BaSrMgP₂ (space group Cmc2₁), temperature: 900, bands: hse06, carriers: electrons, doping: 19; perturbation theory (r2SCAN); ε_∞ (AMSET input): 7.2
MoN (space group Pnma); r2SCAN; stiffness coefficient c44: 175 GPa; stiffness coefficient c55: 256 GPa; stiffness coefficient c66: 290 GPa